Simulation summary

compound, symmetry, functional, remark, E_f [eV/atom], experiment
Na₂NpO₆Pb, "P2₁/c, no. 14", r²SCAN, -, -2.14, -
Li2BeF4, R-3, r²SCAN, -, -3.33, formation enthalpy = -544.18 kcal/mol (298 K)
Ag₂GeS₄Sn, "Pmn2₁, no. 31", r²SCAN, -, -0.34, -
Ag₃Au₄In₂, "C2/m, no. 12", r2SCAN+rVV10, doubtful: it includes the strain energy of another functional's geometry, -0.14, -
Al₄S₂Se₃Te, "Pm, no. 6", HSE06+D3(BJ), doubtful: it includes the strain energy of another functional's geometry, -0.91, -
ScPtCo2, P4/mmm, SevenNet-0 (machine-learned potential), doubtful: it relaxed to a cell whose proportions differ from the given one's by over 8%, -0.45, -
CsRbNpO4, I4mm, r²SCAN, -, -2.70, -
AgAlSeSiTe₃, "P1, no. 1", PET-OMAD-S (machine-learned potential), -, -0.26, -
Ag₂Au₂BaMg₆, "Amm2, no. 38", PBEsol, -, -0.38, -
Al₄FeMn₄Ni₄Ru₃, "P-43m, no. 215", HSE06, doubtful, -0.46, -
V2NiAl, P4/mmm, r²SCAN, -, -0.30, -
CHf₂O, "R-3m, no. 166", r²SCAN, -, -1.89, -